First-principles data

- 6H-ZnS, +3% uniaxial strain along [11-20], other dimensions held: MN12-SX calculated smallest direct gap 2.965 eV [lab value: unstrained ZnS (6H, P63mc): band gap 3.84 eV]
- WCoTeO₆ in P2₁2₁2: r2SCAN+U+rVV10 net magnetic moment 0.00 μB per atom